Formula	Theory	Remark	Result
GaAsP (P content 87.5%)/GaAsP (P content 68.75%) heterostructure (substrate: GaAs(001))	HSE06 with spin–orbit coupling	-	electron barrier from the first layer into the second 0.0931 eV; hole barrier from the first layer into the second -0.0515 eV; calculated first layer's gap 1.61 eV; calculated second layer's gap 1.66 eV
AlGaAs (Al content 75%)/AlPSb (Sb content 12.5%) heterostructure (substrate: GaAs$_{0.25}$P$_{0.75}$(110))	HSE06 with spin–orbit coupling	-	electron barrier from the first layer into the second -0.156 eV; hole barrier from the first layer into the second 0.302 eV; calculated first layer's gap 1.469 eV; calculated second layer's gap 1.614 eV
BaTiO$_3$/YInO$_3$ heterostructure (substrate: SrTiO$_3$(001))	a dielectric-dependent hybrid with spin–orbit coupling	this method failed a lab check: barrier for electrons	electron barrier from the first layer into the second 1.768 eV
In0.4375Al0.5625As/In0.9375Ga0.0625P on InP(001)	HSE06 with spin–orbit coupling	-	electron barrier from the first layer into the second -0.310 eV; hole barrier from the first layer into the second 0.147 eV; calculated first layer's gap 1.528 eV; calculated second layer's gap 1.365 eV